Pb2GeI6 [R-3m]
functional: r²SCAN+rVV10
electron density of states mass: 0.65 m_e
effective density of conduction states at 300 K: 1.3e+19 per cm³
distance to the next conduction band: 0.60 eV
hole mass: 1.9 m_e
hole density of states mass: 1.7 m_e
effective density of valence states at 300 K: 5.5e+19 per cm³

ClCsF4 [I4/mcm]
functional: r²SCAN shifted to the HSE06 gap
refractive index at 589 nm (across c): 1.55
refractive index at 589 nm (along c): 1.71

Mg2FeO3 [P-1]
functional: hybrid DFT (HSE06)
computed band gap: 3.18 eV

Fr3HI2 [P-3m1]
functional: r²SCAN+rVV10
nearest neighbours (Fr–H): 3.37 Å
nearest neighbours (Fr–I): 3.86 Å

HfS2(0001) (P-3m1) on top of Ge(111) (Fd-3m)
functional: r²SCAN+rVV10
work of separation: 0.555 J/m²
shortest distance across: 2.62 Å
interface dipole: 0.613 eV

NbRu2Ta2W [Cmmm], at 20 GPa
functional: mBEEF
volume: 14.7 Å³ per atom

B3CoW3 [Cmcm]
functional: DFT (r2SCAN)
remark: metallic, and in good metals electrons carry most of the heat
bulk over shear modulus: 1.62
longitudinal sound speed: 6.64 km/s
transverse sound speed: 3.86 km/s
mean sound speed: 4.28 km/s
Debye temperature: 588 K
minimum lattice thermal conductivity: 1.7 W/(m K)

Ag2Cl8RbTi [P-1]
functional: r²SCAN+rVV10
volume: 25.2 Å³ per atom